Calculated properties

With PET-OMat-S (machine-learned potential), we obtain for Sc3InN4 in C2/m a unit cell volume of 190.3 Å³ and a number of formula units Z of 2.

Calculations on SrRu2P2 in I4/mmm with SevenNet-0 (machine-learned potential) yield a unit cell volume of 187.0 Å³ and a number of atoms in the cell of 10.

With r2SCAN+rVV10, we obtain for Rb2NaGaP2 in Ibam a unit cell volume (Z = 4) of 638.6 Å³.

Calculations on Cr2Co3Ir3 in Fmmm with PET-OMat-S (machine-learned potential) yield a unit cell volume (32 atoms) of 397.1 Å³ and a volume per atom of 12.41 Å³.

Calculations on Bi4(TeO3)4ICl3 in P1 with HSE06 hybrid DFT yield a unit cell volume (24 atoms) of 503.5 Å³.

With r2SCAN+rVV10, we obtain for BaSrHf2Te6 in Pmn21 a unit cell volume of 661.2 Å³ and a number of formula units Z of 2.

With r2SCAN meta-GGA, we obtain for CeHfCo4B4 in P4/mmm a unit cell volume of 111.4 Å³, a number of formula units Z of 1 and a volume per atom of 11.14 Å³.

With DFT (PBEsol), we obtain for CdZn2S3 in Imm2 a unit cell volume (12 atoms) of 250.5 Å³ and a volume per atom of 20.87 Å³.

Calculations on TiB31CN31 in R3m with r2SCAN meta-GGA yield a unit cell volume (hexagonal axes) of 1167 Å³ and a number of atoms in the cell of 192.

Calculations on Ta3Sn2PbSe6 in P-62m with PET-MAD-S 1.6 (machine-learned potential) yield a unit cell volume (Z = 1) of 289.8 Å³.

Calculations on LaLuBi2 in P4/mmm with DFT (PBEsol) yield a unit cell volume of 128.9 Å³ and a number of atoms in the cell of 4.

Calculations on MgSnSeTe in Ima2 with DFT (PBE) yield a unit cell volume (Z = 4) of 453.9 Å³ and a volume per atom of 28.37 Å³.

With SevenNet-0 (machine-learned potential), we obtain for ZrP2O7 in Pnnm a unit cell volume of 322.2 Å³, a number of atoms in the cell of 20 and a volume per atom of 16.11 Å³.

Calculations on CoPt2NiSi2 in R3m with DFT (PBEsol) yield a unit cell volume (hexagonal axes, 18 atoms) of 242.1 Å³.

Calculations on Hg4ZnSeTe4 in R3m with DFT (PBEsol) yield a unit cell volume (hexagonal axes, 30 atoms) of 960.3 Å³.

Calculations on AlSb in F-43m with r2SCAN meta-GGA yield a unit cell volume (8 atoms) of 235.0 Å³ and a volume per atom of 29.38 Å³.

Calculations on L21 HfPd2Al with DFT (PBEsol) yield a unit cell volume (Z = 4) of 255.7 Å³ and a volume per atom of 15.98 Å³.

Calculations on LaMnBiO in P4/nmm with r2SCAN+rVV10 yield a unit cell volume (8 atoms) of 177.0 Å³.

With r2SCAN+rVV10, we obtain for TaPt2 in Cmcm a unit cell volume of 191.4 Å³, a number of atoms in the cell of 12 and a volume per atom of 15.95 Å³.

Calculations on Ca4Ir7Ge6 in Im-3m with r2SCAN meta-GGA yield a unit cell volume of 580.4 Å³, a number of formula units Z of 2 and a volume per atom of 17.07 Å³.

Calculations on CuRh5Se8 in F-43m with r2SCAN meta-GGA yield a unit cell volume (Z = 4) of 1096 Å³.

Calculations on NaCr6Ag2O12 in P-3 with PBE+U yield a unit cell volume of 226.2 Å³ and a number of atoms in the cell of 21.

With r2SCAN meta-GGA, we obtain for Fe13Co2Rh5 in I4/mmm a unit cell volume of 501.6 Å³ and a number of atoms in the cell of 40.

With DFT (PBEsol), we obtain for KTl2AgH4 in Imm2 a unit cell volume of 288.8 Å³ and a number of atoms in the cell of 16.